Compound	Space group	Method	Remark	Result
WMo3S4Se4	Pm	GFN1-xTB (tight binding)	doubtful: it relaxed to a cell whose proportions differ from the given one's by over 8%	unit-cell volume 222.9 Å³; number of formula units Z 1
ordered Hf0.5Ti0.5Ni	R-3m, no. 166	r2SCAN+rVV10	-	unit-cell volume (hexagonal axes, 12 atoms) 178.0 Å³
BaRhBi3	I4mm	r²SCAN	-	unit-cell volume (10 atoms) 301.8 Å³
Mg6HfO8	Fm-3m	r²SCAN	-	unit-cell volume 627.6 Å³; number of atoms in the cell 60